Calculated properties

## CuGaC4N4 (space group P-43m), +1.5% uniaxial strain along [111]
DFT (r2SCAN) results
ε(0): 3.3